CeCo3B2 (No. 191)
functional: optB88-vdW
total magnetic moment: 0.00 μB per formula unit

HgZn2Sb3 (No. 61)
functional: r2SCAN
total magnetic moment: 0.00 μB per formula unit

LaCr3 (No. 139)
functional: r2SCAN
total magnetic moment: 0.00 μB per formula unit

Cu3CoAl2O6 (No. 193)
functional: r²SCAN+U
total magnetic moment: 0.00 μB per formula unit

PuTe2 (plutonium ditelluride) (No. 129)
functional: LDA
total magnetic moment: 5.09 μB per formula unit

SnGeSi2 (No. 122)
functional: r2SCAN
total magnetic moment: 0.00 μB per formula unit

Ti4RuOs3 (No. 229)
functional: r2SCAN
total magnetic moment: 0.00 μB per formula unit

Fe2TiO4 (Imma)
functional: AM05
total magnetic moment: 0.27 μB per formula unit

YNi (No. 221)
functional: r2SCAN
total magnetic moment: 0.00 μB per formula unit

Sc4TaIr5 (No. 123)
functional: r2SCAN
total magnetic moment: 0.16 μB per formula unit

CsMgAlF6 (No. 74)
functional: r²SCAN+rVV10
total magnetic moment: 0.00 μB per formula unit

WC-type zirconium monotelluride
functional: r2SCAN
total magnetic moment: 0.00 μB per formula unit

CoWMo6 (No. 12)
functional: r2SCAN
remark: not the ground state
total magnetic moment: 2.24 μB per formula unit

Sr3SnSe4 (No. 217)
functional: r²SCAN+rVV10
total magnetic moment: 0.00 μB per formula unit

NiO (nickel oxide) (No. 166)
functional: revPBE
total magnetic moment: 0.00 μB per formula unit

LiLuH3 (No. 194)
functional: r2SCAN
total magnetic moment: 0.00 μB per formula unit

WF3 (tungsten trifluoride) (No. 221)
functional: r²SCAN+U+rVV10
total magnetic moment: 0.00 μB per formula unit

Fe5Ni6Ga (C2/m)
functional: HSE06
remark: another spin order may be lower
total magnetic moment: 19.65 μB per formula unit

Tc2FeSb (No. 225)
functional: PBE
total magnetic moment: 0.00 μB per formula unit

CdIn6As4Se4 (No. 216)
functional: r²SCAN+rVV10
total magnetic moment: 0.00 μB per formula unit

Th2NiTe (Pnma)
functional: PBE
total magnetic moment: 0.00 μB per formula unit

LaSn3 (R-3m)
functional: LDA
total magnetic moment: 0.00 μB per formula unit

Ag2MnTeO6 (No. 163)
functional: r²SCAN+U
remark: the magnetic order is undecided
total magnetic moment: 0.00 μB per formula unit

Ba3SrCu2Si4O14 (No. 8)
functional: PBEsol
remark: another spin order may be lower
total magnetic moment: 2.00 μB per formula unit